First-principles data

With DFT-r2SCAN, we obtain for Co(IO3)2 (P2_1) (absolute temperature 300 K) a lattice thermal conductivity within one 100 nm grain (a) of 2.0 W/(m K), a lattice thermal conductivity within one 100 nm grain (b) of 1.1 W/(m K) and a lattice thermal conductivity within one 100 nm grain (c) of 1.9 W/(m K).
With r²SCAN+rVV10 with HSE06 band edges, we obtain for a fluorine-for-selenium substitution (FSe) in SrAl2Se4 (Cccm) (8l site at (0.24, 0.92, 0)) an emission width at 300 K (hole capture at charge 0) of 0.63 eV.
Calculations on a sheet of HfTi2Te6 (P-31m) (1 layer) with HSE06+D3(BJ) (remark: doubtful) yield a work function of 4.71 eV.
With DFT-r2SCAN, we obtain for Ni9SnSi2 (P4/mmm) a bulk modulus of 218 GPa.
With DFT-r2SCAN, we obtain for SrRhPF (P4/nmm) a states at the Fermi level per eV per atom of its element (Sr 4d) of 0.15, a states at the Fermi level per eV per atom of its element (Rh 4d) of 0.60, a states at the Fermi level per eV per atom of its element (P 3p) of 0.38 and a states at the Fermi level per eV per atom of its element (F 2p) of 0.009.
Calculations on YbZn2P2 (P-3m1) with DFT-r2SCAN yield a resistivity times mean free path along worst axis of 265 ×10⁻¹⁶ Ω m².
Calculations on As2Se2S (C2/m) with HSE06 with spin–orbit coupling yield a undoped Seebeck coefficient with scattering by density of states (600 K) of -837 μV/K and a undoped Seebeck coefficient with scattering by density of states (900 K) of -584 μV/K.
Calculations on Eu(BH4)3 (Fm-3c) with DFT-r2SCAN yield a nearest neighbours (B–H) of 1.23 Å and a nearest neighbours (Eu–H) of 2.36 Å.
Calculations on NbCo3 (P6_3mc) with DFT-r2SCAN yield a lattice constant a of 4.725 Å and a lattice constant c of 15.588 Å.
Calculations on the Ca6La6ScGa6Al6Hf6SbO48 (10-11) surface (R-3) with DFT-r2SCAN (remark: perhaps lowered by a distortion) yield a surface energy of 1.50 J/m².
Calculations on Cs2Cu3TiF12 (P2_1/c) with DFT-r2SCAN yield a mean on site force constant (Cs) of 24 N/m, a mean on site force constant (Cu) of 247 N/m, a mean on site force constant (Ti) of 493 N/m and a mean on site force constant (F) of 121 N/m.
Calculations on Ti2GaN MAX phase with DFT-r2SCAN yield a resistivity times mean free path along worst axis of 16.1 ×10⁻¹⁶ Ω m².
Calculations on LiAlSiS4 (I-4) with DFT-r2SCAN yield a calculated band gap of 3.67 eV.
Calculations on CuIn3Se5 (P1) with r²SCAN+rVV10 yield an electrons per atom (filled shells, Cu 3d) of 9.8, a band centre from the valence band top (filled shells, Cu 3d) of -1.45 eV, an electrons per atom (filled shells, In 5s) of 1.0, a band centre from the valence band top (filled shells, In 5s) of -6.43 eV, an electrons per atom (filled shells, In 5p) of 1.6 and an electrons per atom (filled shells, Se 4p) of 4.5.
With r²SCAN+rVV10, we obtain for C13H28N2O13 (P1) an elastic constant (C45) of -0.4 GPa, an elastic constant (C46) of -1.0 GPa and an elastic constant (C56) of -1.7 GPa.
With DFT-PBEsol, we obtain for CaIrNiP2 (I-4m2) a lowest optical phonon at the zone centre (negative if imaginary) of 94.05 cm⁻¹.
Calculations on LaScAl6 (P-6m2) with DFT-r2SCAN yield an electrons per atom (filled shells, Al 3p) of 2.1 and a band centre from the Fermi level (filled shells, Al 3p) of -3.18 eV.
Calculations on an arsenic-for-tellurium substitution (AsTe) in In2TeSe4 (I4/m) (under the most favorable growth conditions for the defect) with r²SCAN+rVV10 with HSE06 band edges yield a formation energy with Fermi level at valence band top (charge +1) of 0.42 eV, a formation energy with Fermi level at valence band top (charge 0) of 1.05 eV and a formation energy with Fermi level at valence band top (charge -1) of 2.54 eV.
With r²SCAN+rVV10, we obtain for a neutral silicon vacancy (VSi) in Tl4SiS4 (Cc) (Si-rich chemical potentials) a defect formation energy of 3.85 eV.
With r²SCAN+rVV10, we obtain for Ba2MgBi3 (Pnma) an electrons per atom (filled shells, Ba 5p) of 6.0, a band centre from the Fermi level (filled shells, Ba 5p) of -13.85 eV, an electrons per atom (filled shells, Bi 6s) of 1.8, a band centre from the Fermi level (filled shells, Bi 6s) of -10.43 eV, an electrons per atom (filled shells, Bi 6p) of 4.3 and a band centre from the Fermi level (filled shells, Bi 6p) of -1.92 eV.
With DFT-HSE06, we obtain for LaAuAs (P63/mmc) (on the lattice of LaPdAs) (remark: doubtful) a lowest optical phonon at the zone centre (negative if imaginary) of 41.16 cm⁻¹.
Calculations on KTl4F5 (I4/m) with DFT-r2SCAN yield a volume of 21.4 Å³ per atom.
With DFT-r2SCAN, we obtain for epsilon-Cu15Si4 a net moment of 0.00 μB per atom.
With DFT-r2SCAN, we obtain for TiTaFe2 (Fm-3m) a log moment slope with log volume of 4.10 and a hydrostatic bulk modulus of 167 GPa.